{"formula": "monoclinic mercury zinc telluride (Hg3Zn4Te7)", "sg": "Cm, #8", "xc": "r2SCAN", "conventional cell volume (Z = 2) [Å³]": 876.5}
{"formula": "tetragonal intermetallic Pt3Ag", "sg": "P4/mmm, #123", "xc": "rev-vdW-DF2", "unit-cell volume [Å³]": 63.12, "number of atoms in the cell": 4}
{"formula": "IrNiGe", "sg": "P63/mmc", "xc": "PBEsol", "unit cell volume [Å³]": 78.94, "number of atoms in the cell": 6, "volume per atom [Å³]": 13.16}
{"formula": "rhombohedral mercury iron fluoride (Hg3FeF6)", "sg": "R32, #155", "xc": "r²SCAN+U", "cell volume V (hexagonal axes) [Å³]": 1091, "number of formula units Z": 6, "volume per atom [Å³]": 18.19}
{"formula": "orthorhombic lithium oxide (LiO2)", "sg": "Cccm, #66", "xc": "HSE06", "unit cell volume (Z = 4) [Å³]": 149.3, "volume per atom [Å³]": 12.44}
{"formula": "CaCdFe2Ge4O12", "sg": "C2", "xc": "r2SCAN", "unit cell volume [Å³]": 483.6, "number of atoms in the cell": 40}
{"formula": "orthorhombic potassium zinc telluride (K2ZnTe2)", "sg": "Ibam, #72", "xc": "PBE", "volume of the conventional unit cell (20 atoms) [Å³]": 735.4, "volume per atom [Å³]": 36.77}
{"formula": "monoclinic Mg2AgGaTe3Se", "sg": "Cc, #9", "xc": "r2SCAN", "volume of the unit cell [Å³]": 975.1, "number of formula units Z": 4, "volume per atom [Å³]": 30.47}
{"formula": "Hf3ZrN4", "sg": "Imm2", "xc": "LDA", "cell volume (16 atoms) [Å³]": 179.9}
{"formula": "monoclinic potassium platinum telluride (KPtTe2)", "sg": "C2/m, #12", "xc": "PBE", "unit cell volume [Å³]": 527.7, "number of atoms in the cell": 16}
{"formula": "ScWB2", "sg": "Amm2", "xc": "r2SCAN", "unit-cell volume [Å³]": 91.19, "number of atoms in the cell": 8}
{"formula": "LiMn3Te4", "sg": "P-3m1", "xc": "r2SCAN", "cell volume V [Å³]": 195.3, "number of formula units Z": 1}
{"formula": "monoclinic indium gallium aluminum phosphide (InGa2AlP4)", "sg": "Pm, #6", "xc": "PET-OMAD-S (machine-learned potential)", "cell volume V [Å³]": 171.3, "number of formula units Z": 1, "volume per atom [Å³]": 21.41}
{"formula": "defect chalcopyrite ZnIn2Te4", "xc": "r²SCAN+rVV10", "conventional cell volume (14 atoms) [Å³]": 467.6, "volume per atom [Å³]": 33.40}
{"formula": "AuIn2", "sg": "R3m", "xc": "SevenNet-0 (machine-learned potential)", "cell volume (hexagonal axes) [Å³]": 216.3, "number of formula units Z": 3}
{"formula": "orthorhombic Cu2GeTe3", "sg": "Imm2, #44", "xc": "MACE-MPA-0 (machine-learned potential)", "unit cell volume (12 atoms) [Å³]": 333.1, "volume per atom [Å³]": 27.75}
{"formula": "tetragonal copper indium sulfide (CuIn2S4)", "sg": "I-4, #82", "xc": "r2SCAN", "unit cell volume (14 atoms) [Å³]": 327.9}
{"formula": "hexagonal intermetallic YFe3", "sg": "P6_3/mmc, #194", "xc": "r2SCAN", "volume of the conventional unit cell (Z = 6) [Å³]": 378.7}
{"formula": "cubic cesium sodium aluminum fluoride (Cs2NaAlF6)", "sg": "Fm-3m, #225", "xc": "MS2", "conventional cell volume (40 atoms) [Å³]": 643.8}
{"formula": "tetragonal intermetallic MnFe2Pt2Ni5", "sg": "P4/mmm, #123", "xc": "r2SCAN", "conventional cell volume (Z = 1) [Å³]": 122.8}
{"formula": "orthorhombic intermetallic MgPtGa", "sg": "Pnma, #62", "xc": "r2SCAN", "unit-cell volume (12 atoms) [Å³]": 201.5}
{"formula": "orthorhombic intermetallic Ru2CoAl3", "sg": "Cmmm, #65", "xc": "r2SCAN", "conventional cell volume [Å³]": 152.3, "number of atoms in the cell": 12}
{"formula": "ScAlN2", "sg": "P4/mmm", "xc": "LDA", "unit cell volume (4 atoms) [Å³]": 38.91}
{"formula": "hexagonal lithium beryllium phosphide (LiBeP)", "sg": "P-6m2, #187", "xc": "MS2", "unit-cell volume [Å³]": 37.49, "number of atoms in the cell": 3}